Calculated properties

1. Cs2Pt3S4 (Fmmm, #69): HSE06 volume of the unit cell (36 atoms) 1007 Å³, volume per atom 27.96 Å³
2. RbHfZr2TaN5 (R3m, #160): r2SCAN volume of the unit cell (hexagonal axes, Z = 3) 393.6 Å³, volume per atom 13.12 Å³
3. Ga3P2N (Cmc21): LDA volume of the unit cell (Z = 4) 394.4 Å³, volume per atom 16.43 Å³
4. GdNi2Si3 (P6/mmm): PBEsol volume of the unit cell 83.93 Å³, number of formula units Z 1, volume per atom 13.99 Å³